r2SCAN+rVV10 run on P63/mmc Hf(0001) on R-3c Ga2O3(0001) finished: shortest nearest-neighbor distance across the interface = 2.01 Å, interfacial dipole energy = 0.99 eV
r2SCAN+rVV10 run on hexagonal TaB2(10-12) on a tetragonal MgF2(110) substrate finished: shortest nearest-neighbor distance across the interface = 2.18 Å, interfacial dipole energy = 0.11 eV
r2SCAN+rVV10 run on rutile IrO2(110) on a rock-salt MgO(100) substrate finished: shortest nearest-neighbor distance across the interface = 2.04 Å, interfacial dipole energy = 1.92 eV
r2SCAN+rVV10 run on hexagonal Ho(0001) on a perovskite YScO3(110) substrate finished: shortest nearest-neighbor distance across the interface = 2.15 Å, interfacial dipole energy = 0.42 eV
r2SCAN+rVV10 run on Cmcm CaPtO3(110) on P2/c InTaO4(110) finished: shortest nearest-neighbor distance across the interface = 1.98 Å
r2SCAN+rVV10 run on cubic ScPt3(110) on a C-type Gd2O3(110) substrate finished: shortest nearest-neighbor distance across the interface = 2.00 Å, interfacial dipole energy = 1.83 eV
r2SCAN+rVV10 run on cubic TiN(100) on a cubic YNiBi(100) substrate finished: shortest nearest-neighbor distance across the interface = 1.84 Å, interfacial dipole energy = -0.777 eV
r2SCAN+rVV10 run on monoclinic CuAl(001) on a brownmillerite Ba2In2O5(100) substrate finished: shortest nearest-neighbor distance across the interface = 1.78 Å, interfacial dipole energy = 0.576 eV
r2SCAN+rVV10 run on SiO2(101) (I-42d) on a hexagonal WSe2(0001) substrate finished: shortest nearest-neighbor distance across the interface = 2.43 Å
r2SCAN+rVV10 run on tetragonal CuAl2(110) on a trigonal Se(10-10) substrate finished: shortest nearest-neighbor distance across the interface = 2.43 Å, interfacial dipole energy = 0.221 eV
r2SCAN+rVV10 run on Fddd TiSi2(010) on P-3m1 SrMg2As2(10-11) finished: shortest nearest-neighbor distance across the interface = 2.50 Å, interfacial dipole energy = 1.76 eV
r2SCAN+rVV10 run on tetragonal TiAl3(101) on a rhombohedral GeTe(11-20) substrate finished: shortest nearest-neighbor distance across the interface = 2.46 Å, interfacial dipole energy = 0.04 eV
r2SCAN+rVV10 run on cubic Pd13Te3(110) on a cubic AlSb(110) substrate finished: shortest nearest-neighbor distance across the interface = 2.38 Å, interfacial dipole energy = 0.73 eV
r2SCAN+rVV10 run on orthorhombic Co2Si(100) on an orthorhombic OsAs2(010) substrate finished: shortest nearest-neighbor distance across the interface = 2.15 Å, interfacial dipole energy = -0.680 eV
r2SCAN+rVV10 run on tetragonal AlInP2(001) [zincblende (100)] on a chalcopyrite MgGeP2(001) substrate, coincidence cell 2 finished: distance between the closest film and substrate atoms = 2.34 Å
r2SCAN+rVV10 run on rhombohedral GeTe(11-20) on a cubic Ca3BiN(110) substrate finished: shortest nearest-neighbor distance across the interface = 2.95 Å
r2SCAN+rVV10 run on tetragonal WSi2(001) on a cubic CaTe(100) substrate finished: shortest nearest-neighbor distance across the interface = 2.86 Å, interfacial dipole energy = 1.57 eV
r2SCAN+rVV10 run on hexagonal NbN(10-11) on a rhombohedral MoS2(0001) substrate finished: shortest nearest-neighbor distance across the interface = 2.45 Å, interfacial dipole energy = -1.29 eV
r2SCAN+rVV10 run on orthorhombic Ag3Sn(100) on a cubic Mg2Ge(111) substrate finished: shortest nearest-neighbor distance across the interface = 2.69 Å, interfacial dipole energy = 1.57 eV
r2SCAN+rVV10 run on α-Al(100) on a cubic In2O3(110) substrate finished: shortest nearest-neighbor distance across the interface = 1.77 Å, interfacial dipole energy = 0.398 eV
r2SCAN+rVV10 run on fcc Pt(111) on a rhombohedral SmSI(0001) substrate finished: shortest nearest-neighbor distance across the interface = 2.80 Å, interfacial dipole energy = 1.35 eV
r2SCAN+rVV10 run on tetragonal Sn(110) on an enargite-type Cu3PSe4(110) substrate finished: shortest nearest-neighbor distance across the interface = 2.59 Å, interfacial dipole energy = -0.0821 eV
r2SCAN+rVV10 run on cubic ScPd3(100) on a fluorite ThO2(111) substrate, coincidence cell 3 finished: shortest nearest-neighbor distance across the interface = 2.25 Å, interfacial dipole energy = 0.911 eV
r2SCAN+rVV10 run on Pm-3m BaMoO3(100) on F-43m GaSb(100) finished: shortest nearest-neighbor distance across the interface = 2.59 Å, interfacial dipole energy = -1.37 eV
r2SCAN+rVV10 run on cubic C(100) on a kesterite Cu2ZnSnS4(001) substrate finished: shortest nearest-neighbor distance across the interface = 1.78 Å
r2SCAN+rVV10 run on AlB2-type YSi2(10-11) on a 4H SiC(11-20) substrate finished: shortest nearest-neighbor distance across the interface = 1.89 Å, interfacial dipole energy = -0.817 eV
r2SCAN+rVV10 run on orthorhombic NbB(001) on a hexagonal SrCuAs(10-10) substrate finished: shortest nearest-neighbor distance across the interface = 2.08 Å, interfacial dipole energy = -0.11 eV
r2SCAN+rVV10 run on orthorhombic ZrGe2(010) on a cubic CaO(100) substrate finished: shortest nearest-neighbor distance across the interface = 2.06 Å
r2SCAN+rVV10 run on tetragonal FePd(001) on a cubic BeS(110) substrate finished: shortest nearest-neighbor distance across the interface = 2.26 Å, interfacial dipole energy = -0.118 eV
r2SCAN+rVV10 run on fcc Ni(110) on a cubic Sc4C3(110) substrate finished: shortest nearest-neighbor distance across the interface = 1.88 Å
r2SCAN+rVV10 run on fcc Pd(111) on an orthorhombic ScAlO3(100) substrate finished: shortest nearest-neighbor distance across the interface = 2.11 Å, interfacial dipole energy = 0.989 eV
r2SCAN+rVV10 run on hexagonal Ru(10-10) on a hexagonal CrSi2(10-10) substrate finished: shortest nearest-neighbor distance across the interface = 2.26 Å